We ran r²SCAN on an isolated Sb solute atom in Nb$_4$AlC$_3$ [#194] (remark: it replaces Al; with a chemical potential of -0.49 eV for the replaced atom) and found that its solution energy relative to the elemental solute is 0.34 eV. We ran r²SCAN on an isolated Al solute atom in WRu$_3$ [#187] (remark: it replaces Ru; with a chemical potential of -0.06 eV for the replaced atom) and found that its solution energy relative to the elemental solute is -1.03 eV. When an isolated In solute atom in zirconium silicon selenide [#129] is calculated with r²SCAN (remark: it replaces Si; with a chemical potential of -0.46 eV for the replaced atom), the solution energy relative to the elemental solute is 0.89 eV. When an isolated Ba solute atom in filled beta-Mn-type Mo$_3$Pd$_2$N is calculated with r²SCAN (remark: it replaces Mo; with a chemical potential of -0.08 eV for the replaced atom), the solution energy relative to the elemental solute is 4.29 eV. We ran r²SCAN on a dilute Sr atom occupying a Mo lattice site (SrMo) in delta1-molybdenum mononitride (remark: with a chemical potential of 0.0 eV for the replaced atom) and found that its solution energy relative to the elemental solute is 0.94 eV. We ran r²SCAN on a dilute Mn solute in BaNi9As5 [P63/mmc] (remark: it replaces Ni; with a chemical potential of -0.41 eV for the replaced atom) and found that its solution energy relative to the elemental solute is -0.25 eV. We ran r²SCAN on an isolated La solute atom in TiBi$_2$ [#70] (remark: it replaces Ti; with a chemical potential of -0.48 eV for the replaced atom) and found that its solution energy relative to the elemental solute is -0.77 eV. We ran r²SCAN on an isolated Zn solute atom in rock-salt tantalum nitride (remark: it replaces Ta; with a chemical potential of -0.6 eV for the replaced atom) and found that its solution energy relative to the elemental solute is 0.16 eV.